Computed values

At the DFT (r2SCAN) level, Zr₅TaSb₂ (space group I4/mcm) shows a field gradient Vzz (Ta) of 9.08 ×10²¹ V/m², a field gradient's asymmetry (Ta) of 0.00, a quadrupole coupling size (Ta) of 696 MHz, a highest NQR line (Ta) of 149 MHz, a field gradient Vzz (Sb) of 13.0 ×10²¹ V/m² and a field gradient's asymmetry (Sb) of 0.97.
At the DFT-PBEsol level, WNbSiGe (space group Pmm2) shows a density of states within about 0.2 eV of the Fermi level of 0.519 states/eV per atom, a shear modulus (Hill average) of 56.10 GPa, a Young's modulus (Hill average) of 153.2 GPa, a Poisson's ratio (Hill average) of 0.366, a longitudinal speed of sound in a polycrystal of 5.147 km/s and a transverse speed of sound in a polycrystal of 2.368 km/s.
According to Boltzmann equation in r²SCAN+U, tetragonal lead titanate (space group P4mm) has a share of the lattice thermal conductivity that is tunnelling between modes at 300 K by the Boltzmann equation in r2SCAN+U of 6.16 %, a ratio of the best direction's lattice thermal conductivity to the worst's at 300 K by the Boltzmann equation in r2SCAN+U of 1.78, a lattice thermal conductivity in its worst direction at 300 K by the Boltzmann equation in r2SCAN+U of 3.81 W/(m K), a mean width of the phonons, as a share of their frequency, in r2SCAN+U at 300 K of 3.4 % and a mean lattice thermal conductivity in r2SCAN+U at 300 K of 5.77 W/(m K). In the lab, it shows a thermal conductivity of 2 W/(m K) (single crystal).
At the GAM level, Sr₅TaSb₃O₁₅ (space group P3m1) shows a hole mass (harmonic mean over directions) of 1.657 m_e.
At the r²SCAN+U, at the ground state's structure level, BaLaSiO₃N (space group P2₁2₁2₁) shows an estimated depth of Ce³⁺'s 5d level below the conduction band of 0.64 eV.
According to r²SCAN+rVV10, Ba2AlSbSe5 (space group Cmc21) has a formation energy of -1.48 eV per atom.
At the r²SCAN+U level, Cu6FeO8 (space group Fm-3m) shows a wavelength (dip in reflectance) of 420 nm and a reflectance (dip in reflectance) of 19 %.
According to r²SCAN+rVV10, Mn₂AsTe₂ (space group R3̄m) has a colour CIELAB (L*) of 77, a colour CIELAB (a*) of 1, a colour CIELAB (b*) of 10 and a colour CIELAB (C*) of 10.